HSE06+SOC gives orthorhombic CaMgSn (No. 62) an intrinsic σ/τ at 300 K of 6.5 ×10¹⁸ per Ω m s, an intrinsic σ/τ at 600 K of 9.1 ×10¹⁸ per Ω m s and an intrinsic σ/τ at 900 K of 13 ×10¹⁸ per Ω m s.

DFT (r2SCAN) predicts that freboldite (cobalt(II) selenide) has a Co-site Vzz of 1.09 ×10²¹ V/m², an EFG asymmetry (Co) of 0.00, an abs(CQ) for Co of 11.0 MHz, a position of the highest-frequency peak in the cobalt NQR spectrum of 2.36 MHz, a Se-site Vzz of -2.08 ×10²¹ V/m² and an EFG asymmetry (Se) of 0.00.

PET-MAD-S 1.6+D3(BJ) (machine-learned potential) predicts that tetragonal Li2CdSnTe4 (No. 82) has a stiffness matrix element C44 of 15.87 GPa, a maximum zone-centre vibrational frequency of the computational cell of 345.1 cm⁻¹, a Poisson's ratio νH in the Hill approximation of 0.318, an isotropic aggregate VP of 2.928 km/s, a transverse sound velocity vt of the polycrystalline aggregate of 1.514 km/s and a Debye temperature from elastic constants of 158.5 K.

DFT (r2SCAN) predicts that cubic HfCo4Ag (No. 216) has a volume-normalised absorption cross-section of a small spherical particle in water over 400–700 nm of 16 μm²/μm³ and a volume-normalised absorption cross-section of a small spherical particle in water over 700–1350 nm of 4.0 μm²/μm³.